Simulation summary

Formula  Space group  System  Method  Depth of the valence band maximum below the vacuum level from DD-RSH-CAM [eV]  Surface electron affinity (EA) from the DD-RSH-CAM hybrid functional [eV]
ScOI  C2/m  (100) surface  DD-RSH-CAM, with the vacuum from r2SCAN+rVV10  6.59  2.65